Calculated properties

At the MACE-MPA-0 (machine-learned potential) level, Ti4TaC4 (space group I4/m) shows a unit cell volume (Z = 2) of 205.2 Å³ and a volume per atom of 11.40 Å³.
According to r2SCAN, MgAuO2 (space group Cmmm, no. 65) has a unit cell volume (16 atoms) of 191.4 Å³.
According to PET-OMat-S (machine-learned potential), Pt7Mg (space group Fm-3m, no. 225) has a volume of the unit cell (Z = 4) of 497.7 Å³ and a volume per atom of 15.55 Å³.
According to r2SCAN, Pd4Hg5Sb (space group Cmmm, no. 65) has a unit-cell volume (Z = 2) of 380.4 Å³.
At the PBEsol level, InGaAl2P4 (space group Amm2, no. 38) shows a unit cell volume of 344.4 Å³ and a number of formula units Z of 2.
According to r2SCAN, Re3Ge7 (space group Cmcm, no. 63) has a unit cell volume (Z = 4) of 645.2 Å³ and a volume per atom of 16.13 Å³.
At the r²SCAN+rVV10 level, SnNb2AsO7F (space group Pc) shows a unit cell volume of 326.6 Å³ and a number of atoms in the cell of 24.
According to PBEsol, AuAgBr2 (space group R3m) has a cell volume V (hexagonal axes, 12 atoms) of 340.9 Å³.
At the r2SCAN level, Sr2Pd2Ge (space group C2/c, no. 15) shows a unit cell volume of 475.8 Å³ and a number of atoms in the cell of 20.
At the r²SCANh level, Na2Cd4S5 (space group I-4, no. 82) shows a cell volume of 546.3 Å³ and a number of formula units Z of 2.
According to PBEsol, Ge9C (space group Cm, no. 8) has a unit cell volume (Z = 2) of 407.2 Å³.
According to PBE+D3(BJ), KAgBrI (space group R3m) has a unit cell volume (hexagonal axes, 12 atoms) of 381.1 Å³.
According to r2SCAN, Sr2Zn4GaSi3 (space group P-4m2, no. 115) has a cell volume V (10 atoms) of 192.2 Å³ and a volume per atom of 19.22 Å³.
According to r2SCAN, CaSc4Rh5 (space group P4/mmm, no. 123) has a volume of the conventional unit cell of 171.4 Å³ and a number of formula units Z of 1.
At the r2SCAN level, KMoF4 (space group Cmcm, no. 63) shows a cell volume V (24 atoms) of 404.6 Å³.
According to B3LYP, NaScTi7O16 (space group Pmm2, no. 25) has a unit cell volume (25 atoms) of 368.0 Å³.
At the r²SCAN+rVV10 level, TiCu2Ga (space group P4/mmm, no. 123) shows a unit cell volume (4 atoms) of 54.17 Å³.
At the PET-OMat-S (machine-learned potential) level, CsAgCl2 (space group Cmcm, no. 63) shows a unit cell volume of 504.5 Å³ and a number of atoms in the cell of 16.
According to HSE06, In2SbTe (space group P4/mmm) has a cell volume of 115.2 Å³, a number of formula units Z of 1 and a volume per atom of 28.80 Å³.
According to r²SCAN+rVV10, NiSc2RuTe2 (space group I-42d, no. 122) has a unit cell volume (Z = 4) of 467.8 Å³.
At the r²SCAN+rVV10 level, YCuTe2 (space group C2/m, no. 12) shows a unit cell volume of 436.8 Å³ and a number of formula units Z of 4.
At the r²SCAN+rVV10 level, CsTlAg2Se2 (space group P4mm, no. 99) shows a volume of the unit cell of 168.5 Å³ and a number of atoms in the cell of 6.
At the PBEsol level, Ba2Sr2HfZr3O12 (space group P4mm, no. 99) shows a volume of the unit cell of 286.4 Å³ and a number of formula units Z of 1.
According to optB86b-vdW, La2AlSi2 (space group Immm, no. 71) has a cell volume V of 232.1 Å³ and a number of formula units Z of 2.